At the DFT-LDA level, the neutral point defect V_Ga (site 5 of 5) in monoclinic Ga5Al2P5As2 (space group Cm, No. 8) (28-atom cell, chemical potentials of the pure elements) shows an energy of formation of 4.36 eV.